DFT results

Calculations on Nb$_{2}$Se$_{8}$VW (#65) with PBEsol (remark: another spin order may be lower) yield a magnetic moment of 0.75 μB/formula unit.
Calculations on Co$_{3}$Fe$_{2}$Sc (#191) with PBE yield a magnetic moment of 8.89 μB/formula unit.
Calculations on Li$_{2}$MgSe$_{4}$Sn (#121) with r²SCAN+rVV10 yield a magnetic moment of 0.00 μB/formula unit.
Calculations on F$_{18}$Ni$_{2}$Sr$_{2}$Zn$_{5}$ (#2) with PBE+U (remark: another spin order may be lower) yield a magnetic moment of 4.00 μB/formula unit.
With r²SCAN+rVV10, we obtain for PtSiSb (Pbca) a magnetic moment of 0.00 μB/formula unit.
With r²SCAN, we obtain for SnTi$_{3}$ (#225) a magnetic moment of 1.93 μB/formula unit.
Calculations on Rb2NaPuOF5 (I4mm) with r²SCAN+U yield a magnetic moment of 4.0 μB/formula unit.
With r²SCAN, we obtain for Co$_{2}$O$_{4}$Zn (#227) a magnetic moment of 0.00 μB/formula unit.